compound & symmetry & theory & result \\
\hline
langasite-type La$_{3}$Ga$_{5}$SnO$_{14}$ & - & r2SCAN shifted to the HSE06 gap & RI (long-wavelength limit) 1.88; clamped-ion dielectric permittivity ε(∞) 3.55; n at 589 nm 1.91; Δn (long-wavelength limit) 0.016; optical birefringence at 589 nm 0.016; Abbe number 44 \\
C14H18Co2N2O14 & P-1 & r2SCAN+U+rVV10 shifted to the HSE06 gap & RI (long-wavelength limit) 1.71; clamped-ion dielectric permittivity ε(∞) 2.94; n at 589 nm 1.75; Δn (long-wavelength limit) 0.140; optical birefringence at 589 nm 0.163; Abbe number 26 \\
LaFeIrO$_{6}$ & P312 & r2SCAN+U shifted to the HSE06 gap & RI (long-wavelength limit) 2.66; clamped-ion dielectric permittivity ε(∞) 7.05; n at 589 nm 2.72; Δn (long-wavelength limit) 0.205; optical birefringence at 589 nm 0.783; direct absorption onset at α = 1 μm⁻¹ 1.55 eV \\
RbGdO2 & R-3m & r2SCAN shifted to the HSE06 gap & RI (long-wavelength limit) 1.86; clamped-ion dielectric permittivity ε(∞) 3.47; n at 589 nm 1.89; Δn (long-wavelength limit) 0.072; optical birefringence at 589 nm 0.078; Abbe number 39 \\
RbLiCdS$_{2}$ & C2/m & r2SCAN+rVV10 shifted to the HSE06 gap & RI (long-wavelength limit) 2.02; clamped-ion dielectric permittivity ε(∞) 4.07; n at 589 nm 2.11; Δn (long-wavelength limit) 0.075; optical birefringence at 589 nm 0.102; Abbe number 14 \\
InGaSeS & P$\bar{3}$m1 & r2SCAN+rVV10 shifted to the HSE06 gap & RI (long-wavelength limit) 2.62; clamped-ion dielectric permittivity ε(∞) 6.88; n at 589 nm 2.85; Δn (long-wavelength limit) 0.044; optical birefringence at 589 nm 0.128; direct absorption onset at α = 1 μm⁻¹ 1.85 eV \\
RbPbInCl$_{6}$ & P$\bar{3}$1c & r2SCAN+rVV10 shifted to the HSE06 gap & RI (long-wavelength limit) 1.76; clamped-ion dielectric permittivity ε(∞) 3.10; n at 589 nm 1.80; Δn (long-wavelength limit) 0.045; optical birefringence at 589 nm 0.050; Abbe number 29 \\
K$_{2}$NaLiS$_{2}$ & Ibam & r2SCAN shifted to the HSE06 gap & RI (long-wavelength limit) 1.86; clamped-ion dielectric permittivity ε(∞) 3.45; n at 589 nm 1.92; Δn (long-wavelength limit) 0.020; optical birefringence at 589 nm 0.024; Abbe number 19 \\
Ba3CaGe2O6 & P-3m1 & r2SCAN shifted to the HSE06 gap & RI (long-wavelength limit) 2.03; clamped-ion dielectric permittivity ε(∞) 4.12; n at 589 nm 2.12; Δn (long-wavelength limit) 0.040; optical birefringence at 589 nm 0.087; Abbe number 13 \\
Hf$_{3}$Pd$_{4}$Bi$_{4}$ & I$\bar{4}$2m & r2SCAN shifted to the HSE06 gap & RI (long-wavelength limit) 4.54; clamped-ion dielectric permittivity ε(∞) 20.7; n at 589 nm 5.08; Δn (long-wavelength limit) 0.092; optical birefringence at 589 nm 0.149; direct absorption onset at α = 1 μm⁻¹ 0.99 eV \\
Ca$_{9}$Y$_{3}$Co$_{4}$O$_{24}$ & P1 & r2SCAN+U shifted to the HSE06 gap & RI (long-wavelength limit) 2.60; clamped-ion dielectric permittivity ε(∞) 6.77; n at 589 nm 3.11; Δn (long-wavelength limit) 0.475; optical birefringence at 589 nm 0.801; direct absorption onset at α = 1 μm⁻¹ 1.54 eV \\
ScGaO$_{3}$ & P6$_{3}$cm & r2SCAN shifted to the HSE06 gap & RI (long-wavelength limit) 1.96; clamped-ion dielectric permittivity ε(∞) 3.85; n at 589 nm 2.00; Δn (long-wavelength limit) 0.022; optical birefringence at 589 nm 0.021; Abbe number 40 \\
KMo2S4 & P2 & r2SCAN shifted to the HSE06 gap & RI (long-wavelength limit) 3.38; clamped-ion dielectric permittivity ε(∞) 11.4; n at 589 nm 3.07; Δn (long-wavelength limit) 1.563; optical birefringence at 589 nm 0.715; direct absorption onset at α = 1 μm⁻¹ 1.14 eV \\
C$_{24}$H$_{18}$N$_{6}$ & P$\bar{1}$ & r2SCAN+rVV10 shifted to the HSE06 gap & RI (long-wavelength limit) 2.72; clamped-ion dielectric permittivity ε(∞) 7.42; Δn (long-wavelength limit) 1.455; optical birefringence at 589 nm 3.217; direct absorption onset at α = 1 μm⁻¹ 0.53 eV \\
AlRhF$_{6}$ & R$\bar{3}$ & r2SCAN shifted to the HSE06 gap & RI (long-wavelength limit) 1.61; clamped-ion dielectric permittivity ε(∞) 2.59; n at 589 nm 1.63; Δn (long-wavelength limit) 0.013; optical birefringence at 589 nm 0.016; Abbe number 44 \\
Sr$_{4}$MnN$_{4}$ & Pnma & r2SCAN shifted to the HSE06 gap & RI (long-wavelength limit) 2.36; clamped-ion dielectric permittivity ε(∞) 5.59; n at 589 nm 2.41; Δn (long-wavelength limit) 0.176; optical birefringence at 589 nm 0.098; direct absorption onset at α = 1 μm⁻¹ 1.86 eV \\
Li2BaSnS4 & I-42m & r2SCAN shifted to the HSE06 gap & RI (long-wavelength limit) 2.15; clamped-ion dielectric permittivity ε(∞) 4.64; n at 589 nm 2.24; Δn (long-wavelength limit) 0.014; optical birefringence at 589 nm 0.020; Abbe number 18 \\
K$_{3}$Cu$_{3}$Ta$_{2}$S$_{8}$ & C2/c & r2SCAN+rVV10 shifted to the HSE06 gap & RI (long-wavelength limit) 2.22; clamped-ion dielectric permittivity ε(∞) 4.94; n at 589 nm 2.35; Δn (long-wavelength limit) 0.194; optical birefringence at 589 nm 0.234; Abbe number 12 \\
InAsO$_{3}$ & R3m & r2SCAN shifted to the HSE06 gap & RI (long-wavelength limit) 1.86; clamped-ion dielectric permittivity ε(∞) 3.45; n at 589 nm 1.89; Δn (long-wavelength limit) 0.021; optical birefringence at 589 nm 0.024; Abbe number 34 \\
C$_{18}$H$_{15}$BrNO$_{3}$P & P$\bar{1}$ & r2SCAN+rVV10 shifted to the HSE06 gap & RI (long-wavelength limit) 1.74; clamped-ion dielectric permittivity ε(∞) 3.02; n at 589 nm 1.78; Δn (long-wavelength limit) 0.083; optical birefringence at 589 nm 0.093; Abbe number 25 \\
KScCrBr$_{6}$ & C2/c & r2SCAN+U+rVV10 shifted to the HSE06 gap & RI (long-wavelength limit) 1.81; clamped-ion dielectric permittivity ε(∞) 3.26; n at 589 nm 1.85; Δn (long-wavelength limit) 0.062; optical birefringence at 589 nm 0.075; Abbe number 24 \\
LuMnO$_{3}$ & Pnma & r2SCAN+U shifted to the HSE06 gap & RI (long-wavelength limit) 2.25; clamped-ion dielectric permittivity ε(∞) 5.08; n at 589 nm 2.40; Δn (long-wavelength limit) 0.145; optical birefringence at 589 nm 0.235; direct absorption onset at α = 1 μm⁻¹ 2.71 eV \\
AgNb$_{2}$F$_{12}$ & P$\bar{1}$ & r2SCAN+rVV10 shifted to the HSE06 gap & RI (long-wavelength limit) 1.62; clamped-ion dielectric permittivity ε(∞) 2.63; n at 589 nm 1.64; Δn (long-wavelength limit) 0.082; optical birefringence at 589 nm 0.094; Abbe number 38 \\
BaCo$_{4}$InO$_{7}$ & P1 & r2SCAN+U shifted to the HSE06 gap & RI (long-wavelength limit) 2.12; clamped-ion dielectric permittivity ε(∞) 4.48; n at 589 nm 2.17; Δn (long-wavelength limit) 0.056; optical birefringence at 589 nm 0.279; direct absorption onset at α = 1 μm⁻¹ 1.93 eV \\
Cs2PdI2Br4 & I4/mmm & r2SCAN+rVV10 shifted to the HSE06 gap & RI (long-wavelength limit) 2.81; clamped-ion dielectric permittivity ε(∞) 7.91; Δn (long-wavelength limit) 1.472; optical birefringence at 589 nm 0.560; direct absorption onset at α = 1 μm⁻¹ 1.60 eV; calculated absorption onset relative to the band gap 0.38 eV \\
C15H13FO3S & P-1 & r2SCAN+rVV10 shifted to the HSE06 gap & RI (long-wavelength limit) 1.77; clamped-ion dielectric permittivity ε(∞) 3.12; n at 589 nm 1.81; Δn (long-wavelength limit) 0.303; optical birefringence at 589 nm 0.345; Abbe number 25 \\
Cs2NaBAs2 & C2/m & r2SCAN+rVV10 shifted to the HSE06 gap & RI (long-wavelength limit) 2.29; clamped-ion dielectric permittivity ε(∞) 5.24; n at 589 nm 2.66; Δn (long-wavelength limit) 0.369; optical birefringence at 589 nm 0.701; direct absorption onset at α = 1 μm⁻¹ 2.46 eV \\
RbNaTeO$_{4}$ & P6$_{3}$ & r2SCAN shifted to the HSE06 gap & RI (long-wavelength limit) 1.57; clamped-ion dielectric permittivity ε(∞) 2.47; n at 589 nm 1.59; Δn (long-wavelength limit) 0.020; optical birefringence at 589 nm 0.022; Abbe number 35 \\
AuCl5 & Cmcm & r2SCAN+rVV10 shifted to the HSE06 gap & RI (long-wavelength limit) 2.22; clamped-ion dielectric permittivity ε(∞) 4.95; n at 589 nm 2.45; Δn (long-wavelength limit) 0.147; optical birefringence at 589 nm 0.279; direct absorption onset at α = 1 μm⁻¹ 2.32 eV \\
Rb3Ce2US6 & C2/m & r2SCAN+rVV10 shifted to the HSE06 gap & RI (long-wavelength limit) 2.33; clamped-ion dielectric permittivity ε(∞) 5.44; n at 589 nm 2.03; Δn (long-wavelength limit) 0.371; optical birefringence at 589 nm 0.183; direct absorption onset at α = 1 μm⁻¹ 1.22 eV \\
Rb$_{4}$BeO$_{3}$ & P$\bar{1}$ & r2SCAN shifted to the HSE06 gap & RI (long-wavelength limit) 1.71; clamped-ion dielectric permittivity ε(∞) 2.92; n at 589 nm 1.75; Δn (long-wavelength limit) 0.032; optical birefringence at 589 nm 0.042; Abbe number 25 \\
K3Er2SbTe6 & C2/m & r2SCAN+rVV10 shifted to the HSE06 gap & RI (long-wavelength limit) 2.78; clamped-ion dielectric permittivity ε(∞) 7.74; n at 589 nm 3.28; Δn (long-wavelength limit) 0.279; optical birefringence at 589 nm 0.560; direct absorption onset at α = 1 μm⁻¹ 2.61 eV \\